## Ba2NiRhO6 in Fm-3m
r²SCAN+U results
net spin moment: 0.00 Bohr magnetons per atom

## Y3Ni4P4 in Immm
r²SCAN results
shortest Ni–P bond length: 2.17 Å
shortest Y–Ni bond length: 2.92 Å
shortest Y–P bond length: 2.92 Å